As measured, NaNO2 (Imm2) has an optical gap of 3.14 eV (293 K). When NaNO<sub>2</sub> in C2 is calculated with HSE (remark: doubtful: it relaxed to a cell whose proportions differ from the given one's by over 8%), the computed bandgap energy is 4.2 eV.
When ZnScGaO4 in P21/m is calculated with HSE, the computed bandgap energy is 4.1 eV.
We ran DFT-LDA on ScCuOSe in P4/nmm (on the lattice of ScCuOS) and found that its computed bandgap energy is 1.4 eV.
When CaRu<sub>2</sub>P<sub>2</sub> in I4/mmm (on the lattice of YbRu2P2) is calculated with HSE, the computed bandgap energy is 0.0 eV.
We ran CAM-B3LYP on ScIn2AlN4 in I4/mmm and found that its computed bandgap energy is 4.8 eV.
We ran r²SCAN on Hf<sub>5</sub>Co<sub>4</sub>Rh in P4/mmm and found that its computed bandgap energy is 0.0 eV.
When Nb<sub>4</sub>SSe<sub>6</sub>Te in Cm is calculated with r2SCAN+D3(BJ), the computed bandgap energy is 0.0 eV.
We ran HSE on the (11-20) face of V<sub>2</sub>SnO<sub>6</sub> in P-31m (9.7 Å film) and found that its computed bandgap energy is 1.8 eV.
When Sr<sub>3</sub>SnS<sub>4</sub> in Pmmm is calculated with HSE, the computed bandgap energy is 2.0 eV.
When Nb<sub>2</sub>Al<sub>3</sub> in Fdd2 is calculated with HISS+SOC, the computed bandgap energy is 0.0 eV.
We ran HSE on Au<sub>3</sub>SbS<sub>3</sub> in R3c and found that its computed bandgap energy is 1.7 eV.
We ran HSE06+D3(BJ) on Hf<sub>3</sub>SSe<sub>4</sub>Te in P3m1 (+1% uniaxial strain along [11-20]) and found that its computed bandgap energy is 0.0 eV.